Mo2SSe3 (Pmm2) by r2SCAN+D3(BJ) -> unit-cell volume 237.9 Å³, number of formula units Z 2, volume per atom 19.82 Å³
AlAgCu2 (P4mm) by DFT-r2SCAN -> cell volume V (4 atoms) 54.62 Å³
HgGeMoBr6 (C2/m) by r2SCAN+rVV10 -> unit cell volume 3129 Å³, number of atoms in the cell 108
Eu2OsH6 (P6_3mc) by DFT-r2SCAN -> unit cell volume (18 atoms) 203.6 Å³, volume per atom 11.31 Å³
TbScO3 (Pnma) by DFT-r2SCAN -> conventional cell volume 246.2 Å³, number of formula units Z 4
FeSi-type RhGe by rMS-RPBEl -> unit-cell volume (Z = 4) 115.2 Å³
CrMn2Si (Fm-3m) by SevenNet-l3i5 (machine-learned potential) -> unit-cell volume 175.6 Å³, number of atoms in the cell 16, volume per atom 10.98 Å³
Zr3AuZn2 (P4mm) by vdW-DF2 -> volume of the unit cell 124.7 Å³, number of formula units Z 1
Na3LuO3 (Pm-3m) by OFR2 -> conventional cell volume 95.45 Å³, number of formula units Z 1
GaAlO3 (Pm-3m) by SevenNet-l3i5 (machine-learned potential) -> unit cell volume 49.20 Å³, number of formula units Z 1
Na2TeI2Cl4 (C2/m) by r2SCAN+rVV10 -> cell volume V (Z = 2) 527.0 Å³
Ag2MgSn2Cl8 (P-1) by r2SCAN+rVV10 -> unit cell volume 309.0 Å³, number of formula units Z 1
CaPdAs (P-6m2) by SOGGA -> conventional cell volume 60.81 Å³, number of formula units Z 1, volume per atom 20.27 Å³
MgCoTe4 (P21/c) by DFT-PBEsol -> volume of the unit cell (12 atoms) 288.8 Å³
NbRh5In4 (P4/mmm) by MACE-MPA-0 (machine-learned potential) -> volume of the conventional unit cell 168.6 Å³, number of formula units Z 1, volume per atom 16.86 Å³
Co2PCl (P3m1) by PET-OMat-S (machine-learned potential) -> volume of the conventional unit cell (Z = 1) 60.09 Å³
ZnMoF6 (C2/m) by r2SCAN+U -> cell volume V (Z = 2) 227.5 Å³
LaYSbSe (P2/m) by DFT-PBEsol -> unit-cell volume 226.0 Å³, number of atoms in the cell 8, volume per atom 28.25 Å³
AgNiPt2O6 (Immm) by r2SCAN+U -> unit-cell volume (40 atoms) 451.2 Å³
BaSr3SSe3 (Pmmm) by PET-MAD-S 1.6 (machine-learned potential) -> unit cell volume 251.5 Å³, number of formula units Z 1
GePb2C3 (P3m1) by rev-vdW-DF2 -> cell volume (Z = 1) 99.20 Å³, volume per atom 16.53 Å³
Li2TiN2 (P-3m1) by DFT-r2SCAN -> unit cell volume (5 atoms) 43.70 Å³
Rb2(NH2)Cl (Pbcm) by r2SCAN+rVV10 -> cell volume V (Z = 4) 468.7 Å³, volume per atom 19.53 Å³
YCuTeS (Cm) by BLYP -> volume of the unit cell (16 atoms) 419.2 Å³, volume per atom 26.20 Å³
Na4HgTe2 (P4/mmm) by DFT-r2SCAN -> volume of the unit cell (Z = 1) 208.2 Å³
hexagonal CaH2 by DFT-r2SCAN -> unit cell volume 66.89 Å³, number of atoms in the cell 6
Cu3SbSe4 (P-43m) by DFT-PBEsol -> unit-cell volume 177.6 Å³, number of formula units Z 1
MgMn2Ni9 (P4/mmm) by DFT-r2SCAN -> unit cell volume (12 atoms) 136.0 Å³, volume per atom 11.33 Å³
Bi2PaMoO8 (Cmmm) by DFT-r2SCAN -> unit-cell volume 363.6 Å³, number of atoms in the cell 24
BCl3 (P6_3/m) by HSE06+D3 -> unit cell volume (8 atoms) 231.3 Å³, volume per atom 28.91 Å³
Pb2Ga2O5 (Ima2) by DFT-PBEsol -> cell volume (Z = 4) 488.4 Å³, volume per atom 13.57 Å³
Pb4Se5S3 (Cm) by DFT-r2SCAN -> conventional cell volume (24 atoms) 684.4 Å³